DFT results

When La₃Ir₄P₄ (Immm, No. 71) is calculated with r²SCAN, the 5d orbital population per La atom (occupied states) is 2.2, the centroid of the occupied La 5d PDOS (EF = 0) is -3.26 eV, the 4f orbital population per La atom (occupied states) is 0.2, the centroid of the occupied La 4f PDOS (EF = 0) is -2.13 eV, the 5d orbital population per Ir atom (occupied states) is 7.9 and the centroid of the occupied Ir 5d PDOS (EF = 0) is -3.28 eV. When RbSrNpCl₆ (P3̄1c, No. 163) is calculated with r2SCAN+U, the Vzz at the Rb nucleus is 0.41 ×10²¹ V/m², the Rb-site field-gradient asymmetry parameter is 0.00, the Rb quadrupolar coupling constant CQ (absolute value) is 1.31 MHz, the highest pure quadrupole resonance frequency of rubidium is 0.655 MHz, the Vzz at the Sr nucleus is 2.46 ×10²¹ V/m² and the Sr-site field-gradient asymmetry parameter is 0.00. We ran r²SCAN on La₅Y₃Sb₈ (R3̄m, No. 166) (+0.75% biaxial strain in the (0001) plane) and found that its strain energy Es is 1.047 meV/atom and its ⟨σ∥⟩ (tension positive) is 0.693 GPa. When Ta2CrCo (P4/mmm) is calculated with PBEsol, the mean atomic volume is 14.0 A^3/atom. When ScSbO₄ (I4₁/a, No. 88) is calculated with MACE-MPA-0 (machine-learned potential), the ΔHf is -2.40 eV/atom. When As₄TeS₅ (Cm, No. 8) is calculated with r2SCAN+D3(BJ), the hole conductivity effective mass (directional harmonic mean) is 0.476 m0 and the E_mix (ref. As₂Te₃ and As₂S₃, both C2/m) is 11.49 meV/atom. We ran r2SCAN with HSE06 band edges on N_Ge in cubic antiperovskite Ca₃GeO (Pm3̄m, No. 221) and found that its number of unpaired electrons (q = +1) is 0.00 and its number of unpaired electrons (q = 0) is 1. When C₃₄H₅₄Te₂ (P1̄, No. 2) is calculated with HSE06+D3, the theoretical band-gap energy is 2.75 eV. We ran r2SCAN+rVV10 with HSE06 band edges on Sn_In in luzonite-type In₃GaAs₄ (P4̄3m, No. 215) (in the growth that favours it most) and found that its defect formation energy of the +1 charge state for EF at the valence band edge is -0.51 eV and its defect formation energy of the 0 charge state for EF at the valence band edge is 0.07 eV. When scheelite CaWO₄ (at 3 GPa) is calculated with HSE06, the softest optical mode frequency at q = 0 (negative if unstable) is 83.25 cm⁻¹. We ran r²SCAN on IrCuIn4 (I4/mcm) and found that its theoretical fundamental gap including spin–orbit effects is 0.00 eV. We ran r2SCAN+DMFT at 600 K, paramagnetic on Sr2MnO4 (I4/mmm) and found that its instantaneous local moment from dynamical mean-field theory is 3.099 μ_B and its DMFT persistent local moment is 2.90 μ_B. When La₈CoGa₃ (P6₃mc, No. 186) is calculated with r²SCAN, the net spin moment is 0.00 Bohr magnetons per atom. We ran r2SCAN+rVV10 on La₃NSe₂ (C2/c, No. 15) and found that its ratio of absorption cross-section to particle volume for a small sphere suspended in water at wavelengths of 400 to 700 nm is 11 μm²/μm³ and its ratio of absorption cross-section to particle volume for a small sphere suspended in water at wavelengths of 700 to 1350 nm is 26 μm²/μm³. When a (001)-oriented K₂MoO₄ surface (C2/m, No. 12) (terminated by 2 O over KMo) is calculated with r²SCAN, the shift of the outer O atoms toward the vacuum, relative to the slab midplane is -0.07 Å. When the (110) surface of HfFe4Al8 (I4/mmm) (ending in 2 Fe over 2 Al and, on the other side, ending in 2 Al over 2 Al and HfFe2) is calculated with r²SCAN, the mean surface excess energy per unit area is 2.11 J m-2 and the average isotropic surface stress (positive = tensile) is 1.1 N/m.